Calculated properties

* Zn4GaAl5 (C2/m): r²SCAN absorption of a small sphere in water (400 to 700 nm) 2.4 μm²/μm³, absorption of a small sphere in water (700 to 1350 nm) 0.64 μm²/μm³
* YInS3 (P2_1/m), at T = 300 K: r2SCAN+rVV10 median free path (heat carriers) 48 nm, median speed (heat carriers) 2.1 km/s, median lifetime (heat carriers) 19 ps
* interface between Zr3Si and amorphous Al2O3: r2SCAN with HSE06 band edges (remark: a learned potential made the glass; doubtful) hole barrier 4.76 eV
* Ti2Sn3O10 (Cmm2): r²SCAN highest polar longitudinal frequency 781 cm-1
* Hf2Si (dihafnium silicide) (I4/mcm), uniaxial strain ∥ [110]: +2%: GGA-PBEsol lowest optical phonon at the zone centre (negative if imaginary) 104.8 cm⁻¹
* Sr2AuZn3Ge4 (P-4m2): r²SCAN electrons per atom (filled shells, Au 5d) 9.7, band centre from the Fermi level (filled shells, Au 5d) -4.94 eV, electrons per atom (filled shells, Zn 3d) 10, band centre from the Fermi level (filled shells, Zn 3d) -7.62 eV, electrons per atom (filled shells, Ge 4s) 1.7, band centre from the Fermi level (filled shells, Ge 4s) -8.45 eV
* Ti3WRu2 (P4/mmm): r²SCAN energy of formation -0.54 eV per atom
* BaPdAg2(11-20) slab (R-3m), 9.3 Å slab: HSEsol (remark: doubtful: it includes the strain energy of another functional's geometry) surface energy 0.79 J/m²
* TiVI6 (P-31m): PBEsol+SOC (remark: not the ground state) density of states within about 0.2 eV of the Fermi level 0.640 states/eV per atom, largest spin moment on one atom 2.187 μB, largest orbital moment on one atom, in size 0.025 μB
* MgCuP (Pnma), interstitial H, in the growth that favours it most: r2SCAN with HSE06 band edges formation energy with Fermi level in mid gap 1.95 eV
* Ca2La4Sn2ON (I4/mmm): HSE06 density of states within about 0.2 eV of the Fermi level 0.512 states/eV per atom
* Ca4Bi2O9 (P2_1/c): r²SCAN electrons per atom (filled shells, Bi 6s) 1.0, band centre from the valence band top (filled shells, Bi 6s) -8.29 eV, electrons per atom (filled shells, Bi 6p) 1.1, band centre from the valence band top (filled shells, Bi 6p) -3.52 eV, electrons per atom (filled shells, O 2p) 5.1, band centre from the valence band top (filled shells, O 2p) -1.43 eV
* Ga7AlP8 (F-43m), holes: HSE06 with spin–orbit coupling Seebeck coefficient at 900 K (doping 1e+18 per cm³) 682 μV/K, Seebeck coefficient at 900 K (doping 1e+19 per cm³) 484 μV/K, Seebeck coefficient at 900 K (doping 1e+20 per cm³) 290 μV/K, Seebeck coefficient at 900 K (doping 1e+21 per cm³) 116 μV/K
* Pt3Ga7 (Im-3m), holes: r2SCAN with spin–orbit coupling (remark: The undoped crystal's own electrons and holes change the coefficient by 10 μV/K or more up to 10²¹ per cm³ at 300 K, up to 10²¹ at 600 K and up to 10²¹ at 900 K, and the second set's often at heavier doping and lower temperature too. Those values, of which some even have their sign reversed, hang on the overlap, and on giving electrons and holes the same relaxation time. HSE06 gives these bands no gap) Seebeck coefficient at 900 K (doping 1e+18 per cm³) -1 μV/K, Seebeck coefficient at 900 K (doping 1e+19 per cm³) -1 μV/K, Seebeck coefficient at 900 K (doping 1e+20 per cm³) -1 μV/K, Seebeck coefficient at 900 K (doping 1e+21 per cm³) -4 μV/K
* SbAsO4 (P21/m), Sn on Sb's site: r2SCAN+rVV10 with HSE06 band edges transition level above valence band (+1/0) 1.39 eV, transition level below conduction band (+1/0) 3.32 eV, transition level above valence band (0/-1) 1.89 eV, transition level below conduction band (0/-1) 2.82 eV
* MnTh2N4 (I4/mmm): r²SCAN mean Bader charge (Mn) 1.63 e, mean Bader charge (Th) 2.45 e, mean Bader charge (N) -1.63 e
* CuIrS2 (P2/m): r²SCAN distance to the next valence band 0.48 eV
* BaAgAu10 (Pmmm): r²SCAN interband ε2 (0.5 eV) 108, interband ε2 (0.75 eV) 39, interband ε2 (1 eV) 22, interband ε2 (1.25 eV) 15, interband ε2 (1.5 eV) 14, interband ε2 (2 eV) 12
* C10H22MnN4O16P4 (P-1): HSE06 calculated band gap 4.76 eV
* TiS2 (titanium disulfide) (R-3m): HSE06 calculated least direct gap 1.14 eV, calculated band gap with spin-orbit coupling 0.51 eV [experiment: TiS2 (C6 (CdI2 type), P-3m1): optical gap = 0.7 eV (298 K, near-stoichiometric, slightly Ti-rich)]
* HfSiO4 (hafnium silicate) (I4_1/amd): DD-RSH-CAM calculated widest gap near the Fermi level 9.117 eV, calculated gap between filled and empty levels 9.117 eV [experiment: HfSiO4 (amorphous): band gap = 6.0 eV]
* Ta2NbAl5 (I4/mmm): optB88-vdW energy of formation -0.29 eV per atom
* Li2TlGaSe4 (Fmm2): PET-OMAD-S (machine-learned potential) energy relative to the I-4 order 5.267 meV/atom
* Cd2HfSnO6 (R3): r²SCAN lowest optical phonon at the zone centre (negative if imaginary) 82.97 cm⁻¹, mean electronic relative permittivity 4.457, long-wavelength refractive index (mean over directions) 2.111, birefringence (extraordinary less ordinary index) -0.056